Sc4CSb2 (I4/mmm); r²SCAN; field gradient Vzz (C): 0.58 ×10²¹ V/m²; field gradient's asymmetry (C): 0.00; field gradient Vzz (Sb): -5.42 ×10²¹ V/m²; field gradient's asymmetry (Sb): 0.00; quadrupole coupling size (Sb): 71.2 MHz; highest NQR line (Sb): 21.4 MHz
monoclinic La₆RuGa₃ (P2₁/c, no. 14); r²SCAN; field gradient Vzz (Ru): -11.0 ×10²¹ V/m²; field gradient's asymmetry (Ru): 0.10; quadrupole coupling size (Ru): 123 MHz; highest NQR line (Ru): 36.8 MHz